Compound  Symmetry  Functional  Result
trigonal AlBaSiH  P3m1  r²SCAN  powder d 169 pm/V; largest d with pump and harmonic polarised alike 328 pm/V; Miller ratio 0.126 pm/V
trigonal AlGaSeS  P3m1  r²SCAN  powder d 8.65 pm/V; largest d with pump and harmonic polarised alike 12.7 pm/V; Miller ratio 0.074 pm/V
cubic Ga$_{4}$AsP$_{3}$  P-43m  r²SCAN  powder d 43.9 pm/V; largest d with pump and harmonic polarised alike 60.0 pm/V; refractive index 3.134; Miller ratio 0.064 pm/V
monoclinic cadmium zinc telluride CdZnTe$_{2}$  Cm  r²SCAN  powder d 51.7 pm/V; largest d with pump and harmonic polarised alike 74.3 pm/V; Miller ratio 0.171 pm/V
tetragonal Ba$_{4}$SbAsO  I4mm  r²SCAN  powder d 19.6 pm/V; largest d with pump and harmonic polarised alike 38.0 pm/V; Miller ratio 0.065 pm/V
Ca2Si5N8  Cc  r²SCAN  powder d 0.73 pm/V; largest d with pump and harmonic polarised alike 1.16 pm/V; Miller ratio 0.026 pm/V
triclinic In$_{3}$ZnAsTe$_{4}$  P1  r²SCAN  powder d 94.1 pm/V; largest d with pump and harmonic polarised alike 135 pm/V; Miller ratio 0.159 pm/V
monoclinic BaSi$_{7}$N$_{10}$  Pc  r²SCAN  powder d 0.85 pm/V; largest d with pump and harmonic polarised alike 1.80 pm/V; Miller ratio 0.029 pm/V